| formula | symmetry | system | theory | WF [eV] |
|---|---|---|---|---|
| TiNbMn4SnSb | P4/mmm | (211) surface | r2SCAN | 3.65 |
| FeAl3(211) surface | P4/mmm | - | r2SCAN | 4.18 |
| Zr5AlPb3 | P63/mcm | (0001) surface, ending in ZrAl (out of Zr2Al) over Zr3Pb3 | r2SCAN | 3.63 |
| CuIn | P6/mmm | (0001) surface, ending in Cu3In over 2 In | r2SCAN | 4.36 |